Task: estimate the PET-MAD-S 1.6 (machine-learned potential) result for Ba2LaPt3Sn3 (space group #155).
Answer: cell volume (hexagonal axes, Z = 3) 758.9 Å³

Task: estimate the PBE+D3(BJ) result for SbTe (space group #164).
Answer: cell volume (12 atoms) 372.8 Å³